Hf3C2S (P63/mmc)
functional: r2SCAN meta-GGA
mean Bader atomic volume of hafnium: 11.9 Å³
mean Bader atomic volume of carbon: 14.2 Å³
mean Bader atomic volume of sulfur: 20.6 Å³

Co3O2(BO3) (Pbam, orthorhombic)
functional: r2SCAN+U
mean Bader atomic volume of cobalt: 8.4 Å³
mean Bader atomic volume of boron: 1.5 Å³
mean Bader atomic volume of oxygen: 11.2 Å³

Rb2SeBr6 (Fm-3m, cubic)
functional: r2SCAN+rVV10
mean Bader atomic volume of rubidium: 28.4 Å³
mean Bader atomic volume of selenium: 15.6 Å³
mean Bader atomic volume of bromine: 35.7 Å³

K3LuF6 (C2/m)
functional: r2SCAN meta-GGA
mean Bader atomic volume of potassium: 20.6 Å³
mean Bader atomic volume of lutetium: 11.7 Å³
mean Bader atomic volume of fluorine: 18.3 Å³

ordered Hf0.5Zr0.5Rh (Amm2, orthorhombic)
functional: r2SCAN meta-GGA
mean Bader atomic volume of hafnium: 13.8 Å³
mean Bader atomic volume of zirconium: 13.6 Å³
mean Bader atomic volume of rhodium: 21.8 Å³

Na6WO6 (R-3, rhombohedral)
functional: r2SCAN meta-GGA
mean Bader atomic volume of sodium: 8.7 Å³
mean Bader atomic volume of tungsten: 8.8 Å³
mean Bader atomic volume of oxygen: 17.1 Å³

Sc4Mg3Sn (R-3m)
functional: r2SCAN meta-GGA
mean Bader atomic volume of scandium: 16.5 Å³
mean Bader atomic volume of magnesium: 23.1 Å³
mean Bader atomic volume of tin: 45.8 Å³

CuMgCoF6 (C2/c)
functional: r2SCAN+U
mean Bader atomic volume of copper: 9.1 Å³
mean Bader atomic volume of magnesium: 4.4 Å³
mean Bader atomic volume of cobalt: 9.1 Å³
mean Bader atomic volume of fluorine: 12.9 Å³

ordered Rb0.5K0.5MgP (P4mm, tetragonal)
functional: r2SCAN+rVV10
mean Bader atomic volume of rubidium: 28.9 Å³
mean Bader atomic volume of potassium: 22.9 Å³
mean Bader atomic volume of magnesium: 6.6 Å³
mean Bader atomic volume of phosphorus: 44.0 Å³

Mg5Pt4Ga (P4/mmm, tetragonal)
functional: r2SCAN meta-GGA
mean Bader atomic volume of magnesium: 5.2 Å³
mean Bader atomic volume of platinum: 26.9 Å³
mean Bader atomic volume of gallium: 25.9 Å³

Zr4C2SbP (P-6m2)
functional: r2SCAN meta-GGA
mean Bader atomic volume of zirconium: 13.2 Å³
mean Bader atomic volume of carbon: 15.5 Å³
mean Bader atomic volume of antimony: 29.0 Å³
mean Bader atomic volume of phosphorus: 22.2 Å³

K2UPu2S6 (C2/m, monoclinic)
functional: r2SCAN+rVV10
mean Bader atomic volume of potassium: 22.0 Å³
mean Bader atomic volume of uranium: 19.9 Å³
mean Bader atomic volume of plutonium: 20.7 Å³
mean Bader atomic volume of sulfur: 34.0 Å³

Hf6NiAl2 (P-62m, hexagonal)
functional: r2SCAN meta-GGA
mean Bader atomic volume of hafnium: 18.3 Å³
mean Bader atomic volume of nickel: 20.3 Å³
mean Bader atomic volume of aluminum: 22.6 Å³

Nb2IrPd2 (Immm, orthorhombic)
functional: r2SCAN meta-GGA
mean Bader atomic volume of niobium: 13.1 Å³
mean Bader atomic volume of iridium: 19.7 Å³
mean Bader atomic volume of palladium: 16.4 Å³

Ti2NbFe9 (R-3m, rhombohedral)
functional: r2SCAN meta-GGA
mean Bader atomic volume of titanium: 10.8 Å³
mean Bader atomic volume of niobium: 15.8 Å³
mean Bader atomic volume of iron: 13.4 Å³

Sr6AgZn (I4/mmm, tetragonal)
functional: r2SCAN meta-GGA
mean Bader atomic volume of strontium: 39.9 Å³
mean Bader atomic volume of silver: 48.4 Å³
mean Bader atomic volume of zinc: 48.4 Å³

TiRh (Cmmm, orthorhombic)
functional: r2SCAN meta-GGA
mean Bader atomic volume of titanium: 9.6 Å³
mean Bader atomic volume of rhodium: 19.8 Å³

Ta2Co3P (P63/mmc)
functional: r2SCAN meta-GGA
mean Bader atomic volume of tantalum: 13.2 Å³
mean Bader atomic volume of cobalt: 11.1 Å³
mean Bader atomic volume of phosphorus: 13.6 Å³

RbNaB2Cl8 (R-3m)
functional: r2SCAN+rVV10
mean Bader atomic volume of rubidium: 29.4 Å³
mean Bader atomic volume of sodium: 10.3 Å³
mean Bader atomic volume of boron: 2.4 Å³
mean Bader atomic volume of chlorine: 29.8 Å³

Be2(BO3)F (R-3c, rhombohedral)
functional: r2SCAN meta-GGA
mean Bader atomic volume of beryllium: 1.3 Å³
mean Bader atomic volume of boron: 1.6 Å³
mean Bader atomic volume of oxygen: 15.8 Å³
mean Bader atomic volume of fluorine: 16.4 Å³

NBBF (NaBe2(BO3)F2) (C2, monoclinic)
functional: r2SCAN meta-GGA
mean Bader atomic volume of sodium: 9.2 Å³
mean Bader atomic volume of beryllium: 1.3 Å³
mean Bader atomic volume of boron: 1.6 Å³
mean Bader atomic volume of oxygen: 15.1 Å³
mean Bader atomic volume of fluorine: 17.2 Å³

Fe2RhI8 (Cm, monoclinic)
functional: r2SCAN+U+rVV10
mean Bader atomic volume of iron: 14.8 Å³
mean Bader atomic volume of rhodium: 16.6 Å³
mean Bader atomic volume of iodine: 44.1 Å³

CaPb2As2O6 (C2/m, monoclinic)
functional: r2SCAN meta-GGA
mean Bader atomic volume of calcium: 11.9 Å³
mean Bader atomic volume of lead: 22.3 Å³
mean Bader atomic volume of arsenic: 15.9 Å³
mean Bader atomic volume of oxygen: 15.1 Å³

La3Ga4Ge4 (P2/m, monoclinic)
functional: r2SCAN meta-GGA
mean Bader atomic volume of lanthanum: 23.5 Å³
mean Bader atomic volume of gallium: 20.7 Å³
mean Bader atomic volume of germanium: 26.3 Å³

C16H15F3N2S (P-1, triclinic)
functional: r2SCAN+rVV10
mean Bader atomic volume of carbon: 10.0 Å³
mean Bader atomic volume of hydrogen: 6.1 Å³
mean Bader atomic volume of nitrogen: 13.0 Å³
mean Bader atomic volume of sulfur: 30.6 Å³
mean Bader atomic volume of fluorine: 15.4 Å³

Pd4AlSi (Pnma)
functional: r2SCAN meta-GGA
mean Bader atomic volume of palladium: 17.7 Å³
mean Bader atomic volume of aluminum: 6.0 Å³
mean Bader atomic volume of silicon: 10.4 Å³

FrPN2 (C2/c, monoclinic)
functional: r2SCAN meta-GGA
mean Bader atomic volume of francium: 40.1 Å³
mean Bader atomic volume of phosphorus: 3.9 Å³
mean Bader atomic volume of nitrogen: 19.6 Å³

LiTlHgF6 (P-31c, trigonal)
functional: r2SCAN meta-GGA
mean Bader atomic volume of lithium: 2.9 Å³
mean Bader atomic volume of thallium: 15.3 Å³
mean Bader atomic volume of mercury: 18.4 Å³
mean Bader atomic volume of fluorine: 14.7 Å³

Hf2Ir2Au (P4/mbm, tetragonal)
functional: r2SCAN meta-GGA
mean Bader atomic volume of hafnium: 12.4 Å³
mean Bader atomic volume of iridium: 21.6 Å³
mean Bader atomic volume of gold: 22.1 Å³

Sc3Pd2In3 (P-62m, hexagonal)
functional: r2SCAN meta-GGA
mean Bader atomic volume of scandium: 11.6 Å³
mean Bader atomic volume of palladium: 24.4 Å³
mean Bader atomic volume of indium: 26.2 Å³

NbMn4Ga (F-43m, cubic)
functional: r2SCAN meta-GGA
mean Bader atomic volume of niobium: 15.2 Å³
mean Bader atomic volume of manganese: 12.6 Å³
mean Bader atomic volume of gallium: 15.2 Å³

NiPt6Si2 (C2/m, monoclinic)
functional: r2SCAN meta-GGA
mean Bader atomic volume of nickel: 9.3 Å³
mean Bader atomic volume of platinum: 17.2 Å³
mean Bader atomic volume of silicon: 7.8 Å³